triclinic AgNi2F6 (space group P-1, No. 2) by r2SCAN+U → bulk-to-shear modulus ratio 2.77, compressional wave velocity 4.26 km s⁻¹, transverse sound velocity 2.10 km s⁻¹, Debye sound velocity vD 2.36 km s⁻¹, Debye temperature 301 K, lower limit of lattice thermal conductivity 0.87 W/mK
monoclinic PtN2Se2 (space group C2/m, No. 12) by r2SCAN+rVV10 → bulk-to-shear modulus ratio 1.65, compressional wave velocity 2.62 km s⁻¹, transverse sound velocity 1.51 km s⁻¹, Debye sound velocity vD 1.68 km s⁻¹, Debye temperature 179 K, lower limit of lattice thermal conductivity 0.40 W/mK
hexagonal Gd2Tl (space group P6_3/mmc, No. 194) by r²SCAN (remark: metallic, and in good metals electrons carry most of the heat) → bulk-to-shear modulus ratio 2.02, compressional wave velocity 3.01 km s⁻¹, transverse sound velocity 1.64 km s⁻¹, Debye sound velocity vD 1.83 km s⁻¹, Debye temperature 177 K, lower limit of lattice thermal conductivity 0.37 W/mK
FePt12Zn3 (space group P4/mmm) by r²SCAN (remark: metallic, and in good metals electrons carry most of the heat) → bulk-to-shear modulus ratio 2.96, compressional wave velocity 4.35 km s⁻¹, transverse sound velocity 2.10 km s⁻¹, Debye sound velocity vD 2.36 km s⁻¹, Debye temperature 286 K, lower limit of lattice thermal conductivity 0.79 W/mK
rhombohedral Hf2SbSe2 (space group R-3m, No. 166) by r2SCAN+rVV10 (remark: metallic, and in good metals electrons carry most of the heat) → bulk-to-shear modulus ratio 1.78, compressional wave velocity 2.99 km s⁻¹, transverse sound velocity 1.70 km s⁻¹, Debye sound velocity vD 1.89 km s⁻¹, Debye temperature 192 K, lower limit of lattice thermal conductivity 0.42 W/mK
rhombohedral Cu3ScSe3 (space group R-3, No. 148) by r²SCAN → bulk-to-shear modulus ratio 2.14, compressional wave velocity 4.35 km s⁻¹, transverse sound velocity 2.34 km s⁻¹, Debye sound velocity vD 2.61 km s⁻¹, Debye temperature 294 K, lower limit of lattice thermal conductivity 0.72 W/mK
Sr4Ti3TaO12 (space group Im-3m) by r2SCAN+U (remark: metallic, and in good metals electrons carry most of the heat) → bulk-to-shear modulus ratio 1.62, compressional wave velocity 7.59 km s⁻¹, transverse sound velocity 4.42 km s⁻¹, Debye sound velocity vD 4.90 km s⁻¹, Debye temperature 633 K, lower limit of lattice thermal conductivity 1.7 W/mK
orthorhombic Sr4Au3Sn (space group Pmm2, No. 25) by r²SCAN (remark: metallic, and in good metals electrons carry most of the heat) → bulk-to-shear modulus ratio 2.39, compressional wave velocity 2.93 km s⁻¹, transverse sound velocity 1.52 km s⁻¹, Debye sound velocity vD 1.70 km s⁻¹, Debye temperature 161 K, lower limit of lattice thermal conductivity 0.34 W/mK
HfMnCo2 (space group Fm-3m) by r²SCAN (remark: metallic, and in good metals electrons carry most of the heat) → bulk-to-shear modulus ratio 2.03, compressional wave velocity 5.11 km s⁻¹, transverse sound velocity 2.79 km s⁻¹, Debye sound velocity vD 3.11 km s⁻¹, Debye temperature 386 K, lower limit of lattice thermal conductivity 1.0 W/mK
orthorhombic Hf3Rh4Ge2Si2 (space group Immm, No. 71) by r²SCAN (remark: metallic, and in good metals electrons carry most of the heat) → bulk-to-shear modulus ratio 2.14, compressional wave velocity 5.39 km s⁻¹, transverse sound velocity 2.89 km s⁻¹, Debye sound velocity vD 3.23 km s⁻¹, Debye temperature 384 K, lower limit of lattice thermal conductivity 0.99 W/mK
LaPtZn2Ga (space group Imm2) by r²SCAN (remark: metallic, and in good metals electrons carry most of the heat) → bulk-to-shear modulus ratio 4.19, compressional wave velocity 3.70 km s⁻¹, transverse sound velocity 1.57 km s⁻¹, Debye sound velocity vD 1.78 km s⁻¹, Debye temperature 196 K, lower limit of lattice thermal conductivity 0.52 W/mK
RbICl6 (space group C2/c) by r2SCAN+rVV10 → bulk-to-shear modulus ratio 1.82, compressional wave velocity 2.90 km s⁻¹, transverse sound velocity 1.63 km s⁻¹, Debye sound velocity vD 1.82 km s⁻¹, Debye temperature 178 K, lower limit of lattice thermal conductivity 0.37 W/mK
tetragonal Pd4Au3Ge (space group I4/mmm, No. 139) by r²SCAN (remark: metallic, and in good metals electrons carry most of the heat) → bulk-to-shear modulus ratio 6.57, compressional wave velocity 3.72 km s⁻¹, transverse sound velocity 1.32 km s⁻¹, Debye sound velocity vD 1.50 km s⁻¹, Debye temperature 178 K, lower limit of lattice thermal conductivity 0.56 W/mK
rhombohedral LaTa2Fe9 (space group R-3m, No. 166) by r²SCAN (remark: metallic, and in good metals electrons carry most of the heat) → bulk-to-shear modulus ratio 1.82, compressional wave velocity 5.14 km s⁻¹, transverse sound velocity 2.90 km s⁻¹, Debye sound velocity vD 3.22 km s⁻¹, Debye temperature 395 K, lower limit of lattice thermal conductivity 1.0 W/mK
La4Bi2N2Se (space group C2/m) by r2SCAN+rVV10 (remark: metallic, and in good metals electrons carry most of the heat) → bulk-to-shear modulus ratio 1.87, compressional wave velocity 3.13 km s⁻¹, transverse sound velocity 1.75 km s⁻¹, Debye sound velocity vD 1.95 km s⁻¹, Debye temperature 188 K, lower limit of lattice thermal conductivity 0.39 W/mK
Sr2Au4ZnAl3 (space group P-4m2) by r²SCAN (remark: metallic, and in good metals electrons carry most of the heat) → bulk-to-shear modulus ratio 3.55, compressional wave velocity 3.57 km s⁻¹, transverse sound velocity 1.61 km s⁻¹, Debye sound velocity vD 1.82 km s⁻¹, Debye temperature 196 K, lower limit of lattice thermal conductivity 0.49 W/mK
tetragonal La8ZnBi5 (space group I-4, No. 82) by r2SCAN+rVV10 (remark: metallic, and in good metals electrons carry most of the heat) → bulk-to-shear modulus ratio 1.99, compressional wave velocity 3.10 km s⁻¹, transverse sound velocity 1.70 km s⁻¹, Debye sound velocity vD 1.89 km s⁻¹, Debye temperature 175 K, lower limit of lattice thermal conductivity 0.35 W/mK
cubic HfFeRhGa (space group F-43m, No. 216) by r²SCAN (remark: metallic, and in good metals electrons carry most of the heat) → bulk-to-shear modulus ratio 1.80, compressional wave velocity 5.09 km s⁻¹, transverse sound velocity 2.88 km s⁻¹, Debye sound velocity vD 3.20 km s⁻¹, Debye temperature 391 K, lower limit of lattice thermal conductivity 1.0 W/mK
ZrAu4 (space group Pnma) by r²SCAN (remark: metallic, and in good metals electrons carry most of the heat) → bulk-to-shear modulus ratio 3.63, compressional wave velocity 3.64 km s⁻¹, transverse sound velocity 1.63 km s⁻¹, Debye sound velocity vD 1.84 km s⁻¹, Debye temperature 209 K, lower limit of lattice thermal conductivity 0.56 W/mK
tetragonal BaMg4Sn2 (space group P4_2/mnm, No. 136) by r²SCAN (remark: metallic, and in good metals electrons carry most of the heat) → bulk-to-shear modulus ratio 1.71, compressional wave velocity 4.22 km s⁻¹, transverse sound velocity 2.42 km s⁻¹, Debye sound velocity vD 2.69 km s⁻¹, Debye temperature 265 K, lower limit of lattice thermal conductivity 0.55 W/mK
rhombohedral LaRuPd2Ga4 (space group R-3m, No. 166) by r²SCAN (remark: metallic, and in good metals electrons carry most of the heat) → bulk-to-shear modulus ratio 2.14, compressional wave velocity 4.61 km s⁻¹, transverse sound velocity 2.47 km s⁻¹, Debye sound velocity vD 2.76 km s⁻¹, Debye temperature 315 K, lower limit of lattice thermal conductivity 0.78 W/mK
Rh6Al5Si (space group Immm) by r²SCAN (remark: metallic, and in good metals electrons carry most of the heat) → bulk-to-shear modulus ratio 2.42, compressional wave velocity 6.42 km s⁻¹, transverse sound velocity 3.31 km s⁻¹, Debye sound velocity vD 3.71 km s⁻¹, Debye temperature 468 K, lower limit of lattice thermal conductivity 1.3 W/mK
orthorhombic HfTaNb6 (space group Amm2, No. 38) by r²SCAN (remark: metallic, and in good metals electrons carry most of the heat) → bulk-to-shear modulus ratio 4.69, compressional wave velocity 4.55 km s⁻¹, transverse sound velocity 1.85 km s⁻¹, Debye sound velocity vD 2.10 km s⁻¹, Debye temperature 236 K, lower limit of lattice thermal conductivity 0.66 W/mK
Cr3P (space group Pm-3n) by r²SCAN (remark: metallic, and in good metals electrons carry most of the heat) → bulk-to-shear modulus ratio 1.39, compressional wave velocity 7.80 km s⁻¹, transverse sound velocity 4.73 km s⁻¹, Debye sound velocity vD 5.22 km s⁻¹, Debye temperature 703 K, lower limit of lattice thermal conductivity 2.0 W/mK
orthorhombic RbPbPS4 (space group Pnma, No. 62) by r2SCAN+rVV10 → bulk-to-shear modulus ratio 3.34, compressional wave velocity 2.73 km s⁻¹, transverse sound velocity 1.26 km s⁻¹, Debye sound velocity vD 1.42 km s⁻¹, Debye temperature 142 K, lower limit of lattice thermal conductivity 0.33 W/mK
rhombohedral AgAuZn6 (space group R-3, No. 148) by r²SCAN (remark: metallic, and in good metals electrons carry most of the heat) → bulk-to-shear modulus ratio 2.82, compressional wave velocity 3.94 km s⁻¹, transverse sound velocity 1.94 km s⁻¹, Debye sound velocity vD 2.17 km s⁻¹, Debye temperature 262 K, lower limit of lattice thermal conductivity 0.71 W/mK
cubic Co5Se8 (space group F-43m, No. 216) by r²SCAN (remark: metallic, and in good metals electrons carry most of the heat) → bulk-to-shear modulus ratio 2.17, compressional wave velocity 4.20 km s⁻¹, transverse sound velocity 2.25 km s⁻¹, Debye sound velocity vD 2.51 km s⁻¹, Debye temperature 282 K, lower limit of lattice thermal conductivity 0.69 W/mK
monoclinic CuSnTe2 (space group P2/m, No. 10) by r2SCAN+rVV10 (remark: metallic, and in good metals electrons carry most of the heat) → bulk-to-shear modulus ratio 2.33, compressional wave velocity 3.20 km s⁻¹, transverse sound velocity 1.67 km s⁻¹, Debye sound velocity vD 1.87 km s⁻¹, Debye temperature 183 K, lower limit of lattice thermal conductivity 0.39 W/mK
tetragonal Nb5MnRu10B4 (space group P4/m, No. 83) by r²SCAN (remark: metallic, and in good metals electrons carry most of the heat) → bulk-to-shear modulus ratio 1.84, compressional wave velocity 6.88 km s⁻¹, transverse sound velocity 3.86 km s⁻¹, Debye sound velocity vD 4.30 km s⁻¹, Debye temperature 544 K, lower limit of lattice thermal conductivity 1.5 W/mK
tetragonal LaZnPO (space group P4/nmm, No. 129) by r²SCAN → bulk-to-shear modulus ratio 1.79, compressional wave velocity 4.93 km s⁻¹, transverse sound velocity 2.79 km s⁻¹, Debye sound velocity vD 3.10 km s⁻¹, Debye temperature 351 K, lower limit of lattice thermal conductivity 0.85 W/mK
FeRh5 (space group Cmmm) by r²SCAN (remark: metallic, and in good metals electrons carry most of the heat) → bulk-to-shear modulus ratio 1.91, compressional wave velocity 6.09 km s⁻¹, transverse sound velocity 3.38 km s⁻¹, Debye sound velocity vD 3.77 km s⁻¹, Debye temperature 471 K, lower limit of lattice thermal conductivity 1.3 W/mK
tetragonal ScZr2NbO (space group P4/mmm, No. 123) by r²SCAN (remark: metallic, and in good metals electrons carry most of the heat) → bulk-to-shear modulus ratio 1.93, compressional wave velocity 6.06 km s⁻¹, transverse sound velocity 3.35 km s⁻¹, Debye sound velocity vD 3.74 km s⁻¹, Debye temperature 427 K, lower limit of lattice thermal conductivity 1.0 W/mK